Calculated properties

With DFT-PBEsol, we obtain for HgMn3STe3 in P3m1 a cell volume (8 atoms) of 229.6 Å³ and a volume per atom of 28.69 Å³.

With r2SCAN+rVV10, we obtain for CuRhBa2N in P4/mmm a volume of the conventional unit cell of 120.9 Å³, a number of formula units Z of 1 and a volume per atom of 24.17 Å³.